Simulation summary

Y2Br3 [C2/m]; r2SCAN+rVV10; mean Bader basin volume (Y) 22.8 Å³; mean Bader basin volume (Br) 33.9 Å³
MgNi4O8 [R-3m]; r2SCAN+U and HSE06; strongest infrared line 559 cm-1; strongest infrared line's intensity 3367 km/mol; total infrared intensity 7204 km/mol; highest polar longitudinal frequency 684 cm-1